Calculations on tetragonal ordered Cs3Cd0.5Zn0.5Br5 (I-42m) with PET-OMAD-S (machine-learned potential) yield a unit-cell volume of 1385 Å³, a number of atoms in the cell of 36 and a volume per atom of 38.47 Å³.
With DFT (LDA), we obtain for Ce3Ga (Pm-3m) a unit-cell volume of 89.53 Å³ and a number of atoms in the cell of 4.